Computed values

| formula | symmetry | theory | remark | result |
|---|---|---|---|---|
| Ti3RhN | Cmcm, No. 63 | DFT-PBEsol | - | net magnetic moment 0.00 μB/formula unit |
| TiIrO3 | R-3m | DFT-r2SCAN | doubtful: it relaxed to a cell whose proportions differ from the given one's by over 8%; another spin order may be lower | magnetic moment 0.97 μB/formula unit |
| Mo2Tc2C3 | P63/mmc, No. 194 | DFT-PBEsol | - | total magnetization per formula unit 0.00 μB |
| RbLiMoO4 | Cc, No. 9 | DFT-HSE06 | - | net moment per formula unit 0.00 μB |
| PdRh2TiTe6 | P-31c, No. 163 | DFT-r2SCAN | - | total magnetization per formula unit 1.13 μB |
| SrIn2O4 | Pnma, No. 62 | r2SCAN+rVV10 | - | total spin moment 0.00 μB per formula unit |
| URu3B | Pm-3m | DFT-r2SCAN | - | total magnetic moment per formula unit 0.91 μB |
| Ac3InN | Pm-3m, No. 221 | DFT-r2SCAN | - | total magnetic moment per formula unit 0.00 μB |